First-principles data

tetragonal Ga₂SiSe(110) surface (space group I4̄2d), 6.0 Å film | HISS | surface EA 4.63 eV
monoclinic C₈H₈Cu₂N₈(010) surface (space group P2₁/c), top layer Cu, then N, from the bulk band edges | r2SCAN+rVV10 | surface EA 2.85 eV
Cu2GaAlSe4 (space group I-4), (101) surface, ending in Se over Al, Se and Ga, from the bulk band edges | r2SCAN | surface EA 4.30 eV
tetragonal AgBiF₄(101) surface (space group P4/mmm), 6.5 Å film | r2SCAN | surface EA 3.45 eV
monoclinic Ca₂Mg₂As₃(010) surface (space group C2/m), top layer Ca₂Mg₂As₃, then Ca₂Mg₂As₃, from the bulk band edges | r2SCAN | surface EA 3.33 eV
trigonal K₆O₂Se(112̄0) surface (space group P3̄1m), 3.4 Å film | HSE06 | surface EA 1.27 eV
double perovskite Ca₂NiWO₆(001) surface, top layer half a plane of Ca₂O₂, then 2 O, from the bulk band edges | r2SCAN+U | surface EA 1.03 eV
monoclinic PbS₃(001) surface (space group P2₁/m), top layer S, then S and S, from the bulk band edges | r2SCAN+rVV10 | surface EA 4.64 eV
monoclinic CuGaTeS(010) surface (space group Cc), top layer Cu, then TeS, from the bulk band edges | r2SCAN | surface EA 4.12 eV
CaTiF5 (space group C2/c), (11-2) surface, ending in F over F and F, from the bulk band edges | HSE06 | surface EA 2.77 eV
orthorhombic HgZn₄S₄Se(010) surface (space group Imm2), 7.8 Å film | HSE06 | surface EA 3.79 eV
orthorhombic La₅CuTi₂O₇S₅(100) surface (space group Pnma), top layer S, then O, from the bulk band edges | HSE06 | surface EA 2.83 eV
monoclinic Sr₂In₂O₅(201̄) surface (space group C2/m), top layer half a plane of O, then Sr, from the bulk band edges | HSE06 | surface EA 0.96 eV
trigonal Sc₂Zn₂O₅(101̄0) surface (space group P3̄m1), 8.3 Å film | PBEsol | surface EA 4.03 eV
tetragonal NbVO₄(310) surface (space group I4₁md), top layer 2 O, then NbV, from the bulk band edges | r2SCAN+U | surface EA 4.88 eV
monoclinic Sr₂N₂Cl(010) surface (space group C2/c), 8.1 Å film | HSE06 | surface EA 1.18 eV
BaPb2(CO3)2F2 (space group R-3m), (10-11) surface, ending in Pb over O (out of 3 O), F, C, 2 O (out of 3 O) and Ba, from the bulk band edges | HSE06 | surface EA 0.66 eV
beta-As₂Te₃(0001) surface, top layer Te, then As, from the bulk band edges | HSE06 | surface EA 4.35 eV
rhombohedral CoI₃ (space group R3̄), nanosheet, 3 layers | HSE12s+SOC | surface EA 4.19 eV
tetragonal Pr₂Be₂GeO₇(201) surface (space group P4̄2₁m), top layer 2 O, then O, from the bulk band edges | r2SCAN (remark: 4f levels left out) | surface EA 1.31 eV
orthorhombic Ca₂Sn₂S₅(100) surface (space group Cmc2₁), top layer Ca₂Sn₂S₅, then Ca₂Sn₂S₅, from the bulk band edges | HSE06 | surface EA 3.78 eV
rhombohedral BaGe₇P₁₂(101̄1) surface (space group R3̄), top layer half a plane of Ba, then Ge, from the bulk band edges | r2SCAN | surface EA 3.25 eV
TlCdSb (space group Pnma), (010) surface, 4.9 Å film | r2SCAN | surface EA 3.47 eV
monoclinic NaPr₂OsO₆(010) surface (space group P2₁/c), top layer O, then O, from the bulk band edges | HSE06 (remark: 4f levels left out) | surface EA 3.13 eV